First-principles data

## Ti4Pt5Al (space group P4/mmm)
PBEsol+DMFT results
electronic heat capacity coefficient γ: 24.89 mJ/(mol K²)

## WRu2 (space group #141)
PBEsol+DMFT results
electronic heat capacity coefficient γ: 5.829 mJ/(mol K²)

## Ti2CF2 (space group #164), freestanding sheet, thickness of 3 layers
PBEsol+DMFT results
electronic heat capacity coefficient γ: 6.280 mJ/(mol K²)

## Pt4Ni (space group #87)
PBEsol+DMFT results
electronic heat capacity coefficient γ: 26.650 mJ/(mol K²)